compound & space group & theory & density [g/cm³] & mean distance to the nearest neighbour [Å] & lattice constant a [Å] & lattice constant b [Å] & lattice constant c [Å] & β of the conventional cell [°] \\
\hline
GeTi$_{3}$O$_{8}$ & P2/m, no. 10 & r²SCAN & 4.675 & 1.922 & 4.560 & 2.935 & 9.134 & 90.26 \\